Computed values

With rSCAN, we obtain for NiPtAu8 (No. 83) (remark: doubtful: it includes the strain energy of another functional's geometry) an excess enthalpy over a mechanical mixture of I4/m PtAu4 and I4/m NiAu4 of -1.603 meV per atom.